Computed values

Q: What does DFT-r2SCAN give for TiTa2Al (P4/mmm, #123)?
A: The plasma frequency is 4.05 eV, the rms Fermi velocity is 3.28 ×10⁵ m/s, the resistivity times mean free path is 10.9 ×10⁻¹⁶ Ω m², the lowest plasma frequency is 3.50 eV, the highest plasma frequency is 4.30 eV and the resistivity times mean free path along best axis is 10.3 ×10⁻¹⁶ Ω m².

Q: What does r2SCAN+rVV10 with HSE06 band edges give for Se vacancy in Y2ZnSe4 (Fd-3m) (remark: further charges may be stable)?
A: The transition level above valence band (+2/+1) is 1.00 eV, the transition level below conduction band (+2/+1) is 0.06 eV, the transition level above valence band (+1/0) is 1.04 eV and the transition level below conduction band (+1/0) is 0.01 eV.

Q: What does DFT-r2SCAN give for SnGeO4 (I-4, #82)?
A: The shear modulus is 10 GPa and the Young's modulus is 26 GPa.

Task: estimate the r2SCAN+rVV10 result for AgCd2GaSe4 (I-42m, #121) (for T = 300 K).
Answer: cubic forces at classical thermal displacements percent of harmonic 23, four phonon percent of heat carrying phonons scattering 32 and tunnelling percent of conductivity 7

Task: estimate the r2SCAN with HSE06 band edges result for a Ba dopant on a Cs site in CsCdP3O9 (Pnma, #62) (optimal growth conditions for forming the defect).
Answer: formation energy with Fermi level at valence band top (charge +1) -2.76 eV and formation energy with Fermi level at valence band top (charge -1) 8.13 eV

Q: What does r2SCAN+rVV10 give for C34H28Cl4Cu2N2O8 (P-1, #2)?
A: The mean Bader basin volume (N) is 12.9 Å³, the mean Bader basin volume (H) is 6.4 Å³, the mean Bader basin volume (Cu) is 9.1 Å³, the mean Bader basin volume (C) is 10.2 Å³, the mean Bader basin volume (O) is 15.0 Å³ and the mean Bader basin volume (Cl) is 31.1 Å³.

Task: estimate the LDA+U result for UV2O6 (P-31m, #162).
Answer: largest spin moment on one atom 1.389 μB

Task: estimate the r2SCAN + spin-orbit coupling result for n-type carriers in CdBeSe2 (I-42d, #122).
Answer: Seebeck coefficient at 600 K (doping 1e+18 per cm³) -372 μV/K, Seebeck coefficient at 600 K (doping 1e+19 per cm³) -186 μV/K and Seebeck coefficient at 600 K (doping 1e+20 per cm³) -60 μV/K

Task: estimate the r2SCAN+U result for Sr3Cr2HfO9 (C2, #5).
Answer: magnetic moment 0.00 μB/atom

Task: estimate the r2SCAN+rVV10 result for Sr2YSe3 (I4/mmm, #139).
Answer: shear modulus 36 GPa and Young's modulus 90 GPa

Task: estimate the DFT-r2SCAN result for Ru3B (Cmcm, #63).
Answer: unscreened plasma energy of free electrons 5.11 eV, least unscreened plasma energy over polarisations 3.85 eV, plasmonic quality −ε1/ε2 at 633 nm 0.35, sunlight absorbed by an opaque piece 30 %, daylight through a 10 nm film 13 % and width of hyperbolic range 0.00 eV

Q: What does DFT-r2SCAN give for Mn3CrSe6 (R-3, #148)?
A: The formation energy is -0.76 eV/atom.

Task: estimate the DFT-r2SCAN result for barium germanate (P-62m, #189).
Answer: electrons per atom (filled shells, Ba 5p) 5.9, band centre from the valence band top (filled shells, Ba 5p) -10.27 eV, electrons per atom (filled shells, Ge 4s) 0.6, band centre from the valence band top (filled shells, Ge 4s) -6.53 eV, electrons per atom (filled shells, Ge 4p) 1.0 and band centre from the valence band top (filled shells, Ge 4p) -3.38 eV

Task: estimate the HSE06 + spin-orbit coupling result for n-type carriers in BaCdSbF (P4/nmm, #129).
Answer: Seebeck coefficient at 900 K (doping 1e+18 per cm³) -329 μV/K, Seebeck coefficient at 900 K (doping 1e+19 per cm³) -295 μV/K and Seebeck coefficient at 900 K (doping 1e+20 per cm³) -114 μV/K

Q: What does DFT-r2SCAN give for Y13Co2 (C2/m, #12)?
A: The formation energy is 0.02 eV/atom.

Task: estimate the DFT-HSE06 result for IrWSe4 (Cm).
Answer: calculated band gap 1.23 eV

Task: estimate the r2SCAN+D4 result for a (1 1 0)-oriented surface of tungsten dioxydiiodide (I4/m, #87).
Answer: surface ionization energy 5.80 eV

Q: What does DFT-r2SCAN give for RaRe2O6 (Cmmm, #65)?
A: The states at Fermi level with spin-orbit coupling is 0.33 per eV per atom.

Q: What does DFT-PBEsol give for NiPt (P2/m, #10) (uniaxial strain ε = +3% along [001])?
A: The lattice constant a is 6.378 Å, the lattice constant b is 2.650 Å, the lattice constant c is 9.253 Å, the density is 16.17 g/cm³, the mean distance to the nearest neighbour is 2.557 Å and the shortest distance from Pt to its first shell of neighbours is 2.526 Å.

Q: What does r2SCAN + spin-orbit coupling give for Ta6VMn5 (Cmmm)?
A: The spin magnetisation is 0.11 T.

Task: estimate the DFT-r2SCAN result for Ba2ZnGa7 (P-4m2, #115) (remark: metallic, and in good metals electrons carry most of the heat).
Answer: bulk over shear modulus 1.61, longitudinal sound speed 3.99 km/s, transverse sound speed 2.32 km/s, mean sound speed 2.58 km/s, Debye temperature 273 K and minimum lattice thermal conductivity 0.61 W/(m K)

Task: estimate the DFT (LDA) result for RuCuZn2 (Fm-3m, #225).
Answer: density of states within about 0.2 eV of the Fermi level 0.299 states/eV per atom and mean Fermi velocity 6.270 10⁵ m/s

Task: estimate the DFT-r2SCAN result for Nb3Zn3N (Fd-3m, #227).
Answer: shear modulus 110 GPa and Young's modulus 275 GPa

Q: What does DFT-r2SCAN give for MgPt(BO3)2 (R-3)?
A: The shear modulus is 91.6 GPa, the Young's modulus is 232 GPa, the Poisson ratio is 0.27, the density is 6.07 g/cm³, the hydrostatic bulk modulus is 157 GPa and the universal anisotropy index is 1.0.

Task: estimate the r2SCAN+rVV10 result for the 2D heterostructure MoTeSe/PtTeSe.
Answer: binding energy 16.36 meV/Å², spacing 3.435 Å and interface dipole -0.091 eV

Task: estimate the PET-OMAD-S (machine-learned potential) result for Al4PAs3 (Amm2, #38).
Answer: elastic Debye temperature 390.2 K

Task: estimate the isotropic Eliashberg theory in r2SCAN result for Ti2NbAl (Cmcm, #63).
Answer: superconducting temperature by isotropic Eliashberg theory 1.1 K

Task: estimate the DFT-r2SCAN result for Er2SiO4Se (Pbcm).
Answer: volume 13.6 Å³/atom

Task: estimate the DFT-r2SCAN result for MnPdPtAl (F-43m, #216).
Answer: sizes of spin moments (with spin-orbit coupling, Mn) 4.04 μB

Task: estimate the DFT-r2SCAN result for the (101) surface of Rh2InSi (Pnma).
Answer: surface energy 1.25 J/m2

Q: What does DFT-HSE06 give for FrFeCl3 (C2/c)?
A: The sizes of the largest moments within atomic spheres (Fe) is 3.60 μB.

Task: estimate the DFT-r2SCAN result for Y5RhAu4 (P4/mmm) (remark: metallic, and in good metals electrons carry most of the heat).
Answer: bulk over shear modulus 2.90, longitudinal sound speed 3.82 km/s, transverse sound speed 1.86 km/s, mean sound speed 2.09 km/s, Debye temperature 220 K and minimum lattice thermal conductivity 0.53 W/(m K)